Calculated properties

| Compound | Symmetry | Theory | Result |
|---|---|---|---|
| As31 Au1 Ge8 Si8 Zn16 | P1 | r2SCANh | cell volume V 1404 Å³; number of formula units Z 1; volume per atom 21.93 Å³ |
| Au6 Mg1 Pd1 | Fmmm | GGA-PBEsol | cell volume V (32 atoms) 532.0 Å³ |
| O1 Se1 Te1 | P2$_1$ | r2SCAN+rVV10 | cell volume V (Z = 24) 1600 Å³; volume per atom 22.22 Å³ |
| Sr2AgIn6 | P-3m1 | r²SCAN | cell volume V (9 atoms) 244.7 Å³; volume per atom 27.19 Å³ |
| TlSbO3 | R-3 | vdW-DF3-opt2 | cell volume V (hexagonal axes) 536.1 Å³; number of formula units Z 6; volume per atom 17.87 Å³ |
| As1 Pt1 Y1 | P6$_3$/mmc | rev-vdW-DF2 | cell volume V 240.7 Å³; number of atoms in the cell 12 |
| BaAg2Si2 | I4/mmm | GGA-PBE | cell volume V 219.8 Å³; number of atoms in the cell 10 |
| Hf1 Mg2 O6 Ti1 | R3m | MACE-MPA-0 (machine-learned potential) | cell volume V (hexagonal axes) 392.7 Å³; number of formula units Z 3 |
| Co1 Fe2 | P$\bar{3}$m1 | r²SCAN | cell volume V (Z = 3) 103.2 Å³ |
| As8 B3 Ga5 | R3m | PET-MAD-S 1.6 (machine-learned potential) | cell volume V (hexagonal axes) 921.9 Å³; number of atoms in the cell 48; volume per atom 19.21 Å³ |
| tin(IV) oxide | Pmn2$_1$ | GGA-PBEsol | cell volume V (6 atoms) 68.38 Å³ |
| K4(PO4)(OH) | P213 | r²SCAN | cell volume V 763.0 Å³; number of atoms in the cell 44 |
| B1 Y1 | P6$_3$/mmc | r2SCAN+rVV10 | cell volume V (8 atoms) 136.7 Å³ |
| Er1 Fe9 Zr2 | R$\bar{3}$m | r²SCAN | cell volume V (hexagonal axes, 36 atoms) 525.2 Å³ |
| As1 Hg2 P2 Pb2 Sb1 | C2 | SCAN+rVV10 | cell volume V 464.8 Å³; number of formula units Z 2 |
| Ir2 Re1 Rh2 | P3m1 | r²SCAN | cell volume V 70.55 Å³; number of formula units Z 1 |
| S5 Sn4 | I4/m | r2SCAN+D3(BJ) | cell volume V (Z = 2) 432.3 Å³ |
| AuGa | P63/mmc | r²SCAN | cell volume V (4 atoms) 74.77 Å³; volume per atom 18.69 Å³ |
| TmMnFe5Sn6 | Cmm2 | r²SCAN | cell volume V 459.9 Å³; number of atoms in the cell 26 |
| copper silver sulfide | Cmcm | GGA-PBEsol | cell volume V (Z = 4) 211.4 Å³ |
| Sb1 Ti2 V1 | Ama2 | r²SCAN | cell volume V 270.9 Å³; number of atoms in the cell 16 |
| Al8 Ni1 Pd7 | R3 | EAM (force field) | cell volume V (hexagonal axes) 762.4 Å³; number of formula units Z 3; volume per atom 15.88 Å³ |
| TaNb2W3Mo6 | Immm | r²SCAN | cell volume V 388.3 Å³; number of atoms in the cell 24 |
| Mg1 N4 Na4 W1 | I222 | HSE06 | cell volume V (20 atoms) 296.4 Å³ |